Calculated properties

Q: What does PET-OMat-S (machine-learned potential) give for tetragonal ZrTaSi in No. 129?
A: The volume of the unit cell (Z = 2) is 109.8 Å³ and the volume per atom is 18.30 Å³.

Task: estimate the GFN1-xTB (tight binding) result for C in R-3m.
Answer: cell volume V (hexagonal axes, 12 atoms) 104.3 Å³

Q: What does DFT-r2SCAN give for orthorhombic PrNiB$_2$ in No. 38 (remark: not the ground state)?
A: The unit cell volume is 118.4 Å³, the number of atoms in the cell is 8 and the volume per atom is 14.79 Å³.

Task: estimate the PET-OMat-S (machine-learned potential) result for tetragonal CrNb$_2$CN$_2$ in No. 139.
Answer: cell volume V 127.9 Å³, number of atoms in the cell 12 and volume per atom 10.65 Å³